First-principles data

Task: estimate the HSE result for GaInLa2 (space group #123).
Answer: volume of the conventional unit cell 115.4 Å³ and number of formula units Z 1

Q: What does r²SCAN give for InGa2Y3N6 (space group Amm2)?
A: The unit cell volume (24 atoms) is 358.8 Å³ and the volume per atom is 14.95 Å³.

Q: What does r2SCAN+U give for V3Sr2O9 (space group #9)?
A: The unit-cell volume (56 atoms) is 740.9 Å³.

Q: What does r²SCAN give for Sn2Ta3Ti3 (space group #25)?
A: The cell volume V (Z = 1) is 146.8 Å³.

Task: estimate the GGA-PBEsol result for Ni3Co2 (space group #166).
Answer: volume of the conventional unit cell (hexagonal axes, Z = 3) 156.0 Å³ and volume per atom 10.40 Å³

Task: estimate the r²SCAN result for Ga2Mg5Ca (space group #71).
Answer: unit-cell volume (16 atoms) 368.5 Å³

Task: estimate the GGA-PBEsol result for PbSi5 (space group #44).
Answer: unit cell volume (12 atoms) 271.2 Å³

Q: What does r2SCAN+rVV10 give for Al5Cu (space group #63)?
A: The volume of the unit cell (24 atoms) is 359.0 Å³.

Task: estimate the GGA-PBEsol result for PdMgCa4Si2 (space group #140).
Answer: unit-cell volume (Z = 4) 732.5 Å³

Q: What does r²SCAN give for ZnCo9V2 (space group #123)?
A: The unit cell volume (Z = 1) is 132.6 Å³.

Q: What does MS-B86bl give for Ag4Mg2Sr (space group #139)?
A: The cell volume V is 302.7 Å³ and the number of formula units Z is 2.

Q: What does GGA-PBEsol give for WTa5 (space group #164)?
A: The conventional cell volume (6 atoms) is 103.6 Å³ and the volume per atom is 17.26 Å³.

Q: What does r2SCAN+rVV10 give for ScLiK2H6 (space group #225)?
A: The conventional cell volume (Z = 4) is 547.2 Å³.

Q: What does HSE give for L21 SnNiCu2?
A: The unit cell volume is 219.8 Å³ and the number of atoms in the cell is 16.

Task: estimate the AM05 result for AlFe (space group #221).
Answer: unit cell volume 22.90 Å³ and number of atoms in the cell 2

Task: estimate the MACE-MPA-0 (machine-learned potential) result for In2CdSiO6 (space group #146).
Answer: unit-cell volume (hexagonal axes, Z = 3) 355.3 Å³

Q: What does HSE give for ordered MgS0.75Te0.25 (space group #115)?
A: The unit cell volume (8 atoms) is 200.3 Å³ and the volume per atom is 25.03 Å³.

Q: What does DFT-LDA give for ordered InP0.5Sb0.5 (space group #115)?
A: The conventional cell volume is 116.4 Å³, the number of atoms in the cell is 4 and the volume per atom is 29.10 Å³.

Q: What does MACE-MPA-0 (machine-learned potential) give for TiVO4 (space group Cmmm)?
A: The volume of the conventional unit cell is 127.0 Å³ and the number of atoms in the cell is 12.

Q: What does WC give for B2 LuMg?
A: The unit cell volume (2 atoms) is 49.66 Å³.

Q: What does r2SCAN+SOC give for Ir8Li3ZnGe4 (space group I4/mmm)?
A: The conventional cell volume (Z = 2) is 421.9 Å³.

Task: estimate the HSE result for YB4 (space group P4/mbm).
Answer: unit-cell volume (Z = 4) 200.8 Å³

Q: What does GGA-PBEsol give for Ba2LaTaO6 (space group C2/m)?
A: The cell volume is 319.4 Å³, the number of formula units Z is 2 and the volume per atom is 15.97 Å³.

Q: What does r²SCAN give for Al9Mn3Ge (space group #194)?
A: The unit cell volume is 381.7 Å³, the number of formula units Z is 2 and the volume per atom is 14.68 Å³.

Q: What does r²SCAN give for RuB2 (space group #59)?
A: The cell volume is 53.78 Å³, the number of formula units Z is 2 and the volume per atom is 8.963 Å³.

Q: What does GGA-PBEsol give for Al2ZnSeS3 (space group #8)?
A: The volume of the conventional unit cell (Z = 2) is 294.2 Å³.

Task: estimate the PET-OMat (a learned potential that was trained on PBE), at its own relaxed structure and not DFT's result for TiRu2Ge (space group #225).
Answer: unit cell volume 224.6 Å³ and number of formula units Z 4

Task: estimate the PBE+D3(BJ) result for InBPSb (space group R3m).
Answer: unit-cell volume (hexagonal axes, 12 atoms) 262.6 Å³

Task: estimate the PBE+D3(BJ) result for In2GaP2As (space group P3m1).
Answer: conventional cell volume 148.1 Å³, number of formula units Z 1 and volume per atom 24.69 Å³

Q: What does r2SCAN+rVV10 give for C12H18O4 (space group P-1)?
A: The cell volume V is 553.5 Å³ and the number of formula units Z is 2.

Q: What does r2SCAN+rVV10 give for K2Nd18Te21 (space group C2/m)?
A: The unit cell volume (82 atoms) is 2772 Å³.

Task: estimate the GGA-PBEsol result for Sc3CoPb3Ge2 (space group P-62m).
Answer: cell volume V (9 atoms) 185.6 Å³